Computed values

Q: What does RS-DDH give for zinc at the gallium position in cubic GaLiK2F6 (Fm-3m) (1 of 4 replaced)?
A: The total magnetic moment per cell is 1 Bohr magnetons and the largest local spin magnetic moment μ_spin is 0.234 Bohr magnetons.

Task: estimate the DFT-r2SCAN result for a neutral missing calcium atom in tetragonal RuCaO4 (I4_1) (24-atom simulation cell).
Answer: total magnetic moment per cell 0.004 Bohr magnetons and largest local spin magnetic moment μ_spin 0.751 Bohr magnetons

Q: What does TASK give for a neutral H vacancy in K2NaCrH6 (Fm-3m) (30-atom cell)?
A: The total magnetic moment per cell is 9.997 Bohr magnetons and the largest local spin magnetic moment μ_spin is 3.720 Bohr magnetons.

Task: estimate the SCAN+rVV10 result for tin at the aluminum position (site 1 of 4) in trigonal Al2GaAsSb2 (P3m1) (1 of 16 replaced) (remark: doubtful: the moment doesn't fit the electron count, so bands are partly filled on this k-mesh).
Answer: total magnetic moment per cell 0.556 Bohr magnetons and largest local spin magnetic moment μ_spin 0.106 Bohr magnetons

Task: estimate the DFT-r2SCAN result for a neutral Ca-on-Ru antisite in CaRu2O6 (P-31m) (27-atom cell).
Answer: total magnetic moment per cell 0.000 Bohr magnetons

Task: estimate the DFT-r2SCAN result for P substituting for O (next to 3 Li and 3 Nb) in Li3NbO4 (I-43m) (1 in 16).
Answer: total magnetic moment per cell 1 Bohr magnetons and largest local spin magnetic moment μ_spin 0.319 Bohr magnetons

Task: estimate the r²SCAN+D3(BJ)-ATM result for Sb substituting for Ti in Zr2TiSiO8 (Cmm2) (1 in 4).
Answer: total magnetic moment per cell 1 Bohr magnetons and largest local spin magnetic moment μ_spin 0.596 Bohr magnetons

Q: What does DFT-r2SCAN give for cobalt at the chromium position in tetragonal InAu6Cr (P4/mmm) (1 of 4 replaced) (remark: not the ground state)?
A: The total magnetic moment per cell is 14.78 Bohr magnetons and the largest local spin magnetic moment μ_spin is 4.005 Bohr magnetons.

Q: What does DFT-r2SCAN give for sodium at the silicon position in beta-cristobalite SiO2 (I-42d) (1 of 16 replaced)?
A: The total magnetic moment per cell is 3 Bohr magnetons and the largest local spin magnetic moment μ_spin is 0.521 Bohr magnetons.

Task: estimate the HSEsol result for platinum at the cobalt position in cubic CoIrZrMg (F-43m) (1 of 8 replaced) (remark: doubtful).
Answer: total magnetic moment per cell 1.802 Bohr magnetons

Task: estimate the r²SCAN+D3(BJ)-ATM result for a neutral Ti-on-In antisite (site 1 of 2) in CaIn2TiO6 (R3) (40-atom cell).
Answer: total magnetic moment per cell 0.926 Bohr magnetons and largest local spin magnetic moment μ_spin 0.189 Bohr magnetons

Task: estimate the r²SCAN+D3(BJ)-ATM result for tantalum at the calcium position in cubic antiperovskite Ca3GeO (1 of 24 replaced).
Answer: total magnetic moment per cell 3.071 Bohr magnetons and largest local spin magnetic moment μ_spin 1.379 Bohr magnetons